First-principles data

r2SCAN+rVV10 predicts that the Te$_{I}$ defect in Li$_{3}$LaI$_{6}$ in No. 12 has a room-temperature width of the emission band of 0.49 eV and a defect's Huang-Rhys factor of 38.5.